Simulation summary

crystal, symmetry, functional, bulk elastic modulus [GPa]
spinel MgSc2Se4, Fd-3m, r2SCAN+rVV10, 65
hexagonal CaC12, P6/mmm, r2SCAN+rVV10, 153